BeZn3Se4 [P-43m] was studied in PET-MAD-S 1.6 (machine-learned potential), where its shear modulus (Hill average) equals 35.20 GPa, its Young's modulus (Hill average) equals 89.16 GPa, its elastic constant C11 equals 94.51 GPa, its elastic constant C12 equals 48.27 GPa, its elastic constant C44 equals 46.65 GPa and its Poisson's ratio (Hill average) equals 0.267.
SnGe2SeTe2 [P-3m1] was studied in PET-MAD-S 1.6 (machine-learned potential), where its shear modulus (Hill average) equals 28.81 GPa, its Young's modulus (Hill average) equals 71.66 GPa, its elastic constant C11 equals 83.32 GPa, its elastic constant C12 equals 21.39 GPa, its elastic constant C13 equals 35.07 GPa and its elastic constant C33 equals 69.67 GPa.
NbAs [I41md] (on the lattice of NbP) was studied in rev-vdW-DF2, where its shear modulus (Hill average) equals 104.5 GPa, its Young's modulus (Hill average) equals 275.2 GPa, its elastic constant C11 equals 383.2 GPa, its elastic constant C12 equals 228.1 GPa, its elastic constant C13 equals 191.8 GPa and its elastic constant C33 equals 296.4 GPa.
Within SevenNet-l3i5 (machine-learned potential), NbW5 [P-3m1] is found to have a shear modulus (Hill average) of 78.06 GPa, a Young's modulus (Hill average) of 215.2 GPa, an elastic constant C11 of 402.8 GPa, an elastic constant C12 of 249.9 GPa, an elastic constant C13 of 239.8 GPa and an elastic constant C33 of 394.0 GPa.
Within PET-OMat-S (machine-learned potential), HfTiRuCo [P4mm] is found to have a shear modulus (Hill average) of 70.74 GPa, a Young's modulus (Hill average) of 185.9 GPa, an elastic constant C11 of 293.3 GPa, an elastic constant C12 of 99.91 GPa, an elastic constant C13 of 121.2 GPa and an elastic constant C33 of 233.1 GPa.
Ni3CuAl4 [P2/m] was studied in MACE-MPA-0 (machine-learned potential), where its shear modulus (Hill average) equals 62.21 GPa, its Young's modulus (Hill average) equals 163.6 GPa, its Poisson's ratio (Hill average) equals 0.315, its longitudinal speed of sound in a polycrystal equals 6.303 km/s, its transverse speed of sound in a polycrystal equals 3.278 km/s and its elastic Debye temperature equals 471.1 K.
Within PET-OMat-S+D3(BJ) (machine-learned potential), Al2SeS [Cm] is found to have a shear modulus (Hill average) of 14.68 GPa, a Young's modulus (Hill average) of 36.11 GPa and a Poisson's ratio (Hill average) of 0.230.
Within MACE-MPA-0 (machine-learned potential), MgCd2Ti3Ru3Ir3 [Imm2] is found to have a shear modulus (Hill average) of 67.56 GPa, a Young's modulus (Hill average) of 180.9 GPa, a highest zone-centre vibration of the computed cell of 329.1 cm⁻¹, an energy of mixing from MgTiRuIr and CdTiRuIr in the F-43m structure of -8.724 meV/atom, a Poisson's ratio (Hill average) of 0.339 and a longitudinal speed of sound in a polycrystal of 4.929 km/s.
Lu2AgC [R-3m] was studied in MACE-MPA-0 (machine-learned potential), where its shear modulus (Hill average) equals 36.14 GPa, its Young's modulus (Hill average) equals 93.66 GPa, its elastic constant C11 equals 151.9 GPa, its elastic constant C12 equals 62.41 GPa, its elastic constant C13 equals 49.20 GPa and its elastic constant C33 equals 90.34 GPa.
Ba3Pb2SnS6 [C2] was studied in DFT-PBEsol, where its shear modulus (Hill average) equals 22.65 GPa, its Young's modulus (Hill average) equals 57.45 GPa, its highest zone-centre vibration of the computed cell equals 239.9 cm⁻¹, its energy of mixing from Ba5SnS6 and Pb5SnS6 in the C2/m structure equals 4.340 meV/atom, its Poisson's ratio (Hill average) equals 0.268 and its longitudinal speed of sound in a polycrystal equals 3.600 km/s.
Sb4N6O [Pnnm] was studied in SevenNet-0 (machine-learned potential), where its shear modulus (Hill average) equals 16.72 GPa, its Young's modulus (Hill average) equals 45.09 GPa, its Poisson's ratio (Hill average) equals 0.348, its longitudinal speed of sound in a polycrystal equals 4.205 km/s, its transverse speed of sound in a polycrystal equals 2.030 km/s and its elastic Debye temperature equals 243.0 K.
Within PET-OMat-S+D3(BJ) (machine-learned potential), Cd3Zn3SSe5 [P3m1] is found to have a shear modulus (Hill average) of 18.80 GPa, a Young's modulus (Hill average) of 50.68 GPa, an elastic constant C11 of 77.98 GPa, an elastic constant C12 of 43.38 GPa, an elastic constant C13 of 38.51 GPa and an elastic constant C33 of 105.7 GPa.
Ca6S5 [C2/m] was studied in PET-MAD-S 1.6+D3(BJ) (machine-learned potential), where its shear modulus (Hill average) equals 37.09 GPa, its Young's modulus (Hill average) equals 90.36 GPa, its Poisson's ratio (Hill average) equals 0.218, its longitudinal speed of sound in a polycrystal equals 6.449 km/s, its transverse speed of sound in a polycrystal equals 3.872 km/s and its elastic Debye temperature equals 439.3 K.
Within DFT-r2SCAN, PbZn2O3 [Immm] is found to have a shear modulus (Hill average) of 49.67 GPa, a Young's modulus (Hill average) of 133.2 GPa, a Poisson's ratio (Hill average) of 0.340, a longitudinal speed of sound in a polycrystal of 4.916 km/s and a transverse speed of sound in a polycrystal of 2.419 km/s.
Within PET-MAD-S 1.6 (machine-learned potential), Mg7Zn [Fm-3m] is found to have a shear modulus (Hill average) of 16.54 GPa, a Young's modulus (Hill average) of 43.60 GPa, an elastic constant C11 of 49.38 GPa, an elastic constant C12 of 35.14 GPa, an elastic constant C44 of 28.76 GPa and a Poisson's ratio (Hill average) of 0.318.
Within PET-OMat-S (machine-learned potential), La2Ag2SiAl [P3m1] is found to have a shear modulus (Hill average) of 22.45 GPa, a Young's modulus (Hill average) of 60.10 GPa, an elastic constant C11 of 107.7 GPa, an elastic constant C12 of 61.42 GPa, an elastic constant C13 of 46.87 GPa and an elastic constant C33 of 63.99 GPa.
Al5AsSb4 [Imm2] was studied in PET-MAD-S 1.6 (machine-learned potential), where its shear modulus (Hill average) equals 29.71 GPa, its Young's modulus (Hill average) equals 75.19 GPa, its Poisson's ratio (Hill average) equals 0.265, its Vickers hardness (empirical estimate) equals 4.487 GPa, its longitudinal speed of sound in a polycrystal equals 4.755 km/s and its transverse speed of sound in a polycrystal equals 2.687 km/s.
LiMgInO3 [Imm2] was studied in DFT-PBEsol, where its shear modulus (Hill average) equals 82.63 GPa, its Young's modulus (Hill average) equals 205.4 GPa, its Poisson's ratio (Hill average) equals 0.243, its longitudinal speed of sound in a polycrystal equals 6.817 km/s and its transverse speed of sound in a polycrystal equals 3.971 km/s.
IrPtNi2Al4 [I4mm] was studied in MACE-MPA-0 (machine-learned potential), where its shear modulus (Hill average) equals 49.80 GPa, its Young's modulus (Hill average) equals 137.4 GPa, its elastic constant C11 equals 289.0 GPa, its elastic constant C12 equals 102.7 GPa, its elastic constant C13 equals 181.9 GPa and its elastic constant C33 equals 196.8 GPa.
Within SevenNet-0+D3(BJ) (machine-learned potential), Bi2Sb2SeTe5 [C2/m] is found to have a shear modulus (Hill average) of 11.53 GPa, a Young's modulus (Hill average) of 31.52 GPa, a highest zone-centre vibration of the computed cell of 161.8 cm⁻¹, an energy of mixing from Sb4SeTe5 and Bi4SeTe5 in the C2/m structure of 4.237 meV/atom and a Poisson's ratio (Hill average) of 0.367.
SnPtS2TeSe [C2/m] was studied in rVV10, where its shear modulus (Hill average) equals 21.89 GPa, its Young's modulus (Hill average) equals 55.38 GPa, its highest zone-centre vibration of the computed cell equals 281.1 cm⁻¹, its energy of mixing from SnPtS2Te2 and SnPtS2Se2 in the P2/m structure equals -0.505 meV/atom and its Poisson's ratio (Hill average) equals 0.265.
Within MACE-MPA-0 (machine-learned potential), ZrCoCu4 [F-43m] is found to have a shear modulus (Hill average) of 64.43 GPa, a Young's modulus (Hill average) of 169.3 GPa, an elastic constant C11 of 243.9 GPa, an elastic constant C12 of 105.5 GPa, an elastic constant C44 of 61.43 GPa and a Poisson's ratio (Hill average) of 0.314.
Ag2HgGeO2Te2 [C2] was studied in MACE-MPA-0 (machine-learned potential), where its shear modulus (Hill average) equals 12.35 GPa, its Young's modulus (Hill average) equals 33.68 GPa, its highest zone-centre vibration of the computed cell equals 608.7 cm⁻¹, its Poisson's ratio (Hill average) equals 0.363, its longitudinal speed of sound in a polycrystal equals 2.856 km/s and its transverse speed of sound in a polycrystal equals 1.323 km/s.
Within MACE-MPA-0 (machine-learned potential), LaSc3As2P2 [Cmm2] (2/2 SL) is found to have a shear modulus (Hill average) of 52.40 GPa, a Young's modulus (Hill average) of 129.8 GPa, a Poisson's ratio (Hill average) of 0.238, a longitudinal speed of sound in a polycrystal of 5.754 km/s, a transverse speed of sound in a polycrystal of 3.373 km/s and an elastic Debye temperature of 398.0 K.